Compound  Symmetry  Method  Distance to the next valence band [eV]
C<sub>3</sub>H<sub>10</sub>Cl<sub>2</sub>N<sub>2</sub>Pd  No. 57  r²SCAN+rVV10  0.00
C<sub>3</sub>O<sub>9</sub>Tm<sub>2</sub>  No. 199  r2SCAN  0.00
PrSc<sub>3</sub>S<sub>6</sub> (praseodymium scandium sulfide)  No. 11  r2SCAN  0.33
BaSnS<sub>2</sub> (barium tin sulfide)  No. 11  r²SCAN+rVV10  0.11
AsNb<sub>9</sub>O<sub>25</sub>  No. 5  r2SCAN  0.00
bismuth orthosilicate (Bi<sub>4</sub>Si<sub>3</sub>O<sub>12</sub>)  No. 220  r2SCAN  0.00
K4RuH6  R-3c  r2SCAN  0.00
Ag3NbBr2Cl6  C2/m  r²SCAN+rVV10  0.01
cubic Hf3N4  I-43d  r2SCAN  0.00
C<sub>13</sub>H<sub>11</sub>N<sub>3</sub>O<sub>2</sub>S  No. 2  r²SCAN+rVV10  0.13
LiNSr<sub>2</sub>Te  No. 123  r2SCAN  0.00
cubic indium oxide  -  r2SCAN  0.00
tellurium hexafluoride (TeF<sub>6</sub>)  No. 62  r²SCAN+rVV10  0.00
C12H16BrFN2Pd  P-1  r²SCAN+rVV10  0.04
Cs2NaSbF6  R-3m  r2SCAN  0.00
RbNaTeCl6  P312  r²SCAN+rVV10  0.81
Bi4Po2O9Br2  P4mm  r²SCAN+rVV10  0.04
C14H4Cl2N2O6  P21/c  r²SCAN+rVV10  0.00
CeClS<sub>2</sub>Tl  No. 11  r²SCAN+rVV10  0.01
C<sub>17</sub>H<sub>11</sub>NO  No. 2  r²SCAN+rVV10  0.00
K<sub>2</sub>O<sub>5</sub>Rb<sub>2</sub>Sb<sub>2</sub>  No. 8  r2SCAN  0.23
calcium borohydride borate (Ca<sub>3</sub>(BH<sub>4</sub>)<sub>3</sub>(BO<sub>3</sub>))  No. 36  r2SCAN  0.00
AgAl5Se8  P-42m  r²SCAN+rVV10  0.00
CuNbS<sub>2</sub> (copper niobium sulfide)  No. 194  r2SCAN  0.00
C<sub>14</sub>H<sub>18</sub>N<sub>4</sub>O<sub>12</sub>Zn  No. 2  r²SCAN+rVV10  0.24
S<sub>4</sub>Sb<sub>2</sub>Sr<sub>3</sub>Te<sub>2</sub>  No. 166  r²SCAN+rVV10  0.38
Zn2GeSiP4  I-4  r2SCAN  0.00
SO2F2  P41212  r²SCAN+rVV10  0.00
CsTl<sub>4</sub>Cl<sub>5</sub> (cesium thallium chloride)  No. 71  r²SCAN+rVV10  0.23
Tl<sub>2</sub>PbRh<sub>2</sub>O<sub>6</sub> (thallium lead rhodium oxide)  No. 12  r2SCAN  0.07
B<sub>3</sub>Be<sub>3</sub>F<sub>4</sub>LiO<sub>9</sub>Sr<sub>3</sub>  No. 160  r2SCAN  0.45
Cs<sub>2</sub>S<sub>2</sub>TeTi  No. 63  r²SCAN+rVV10  0.22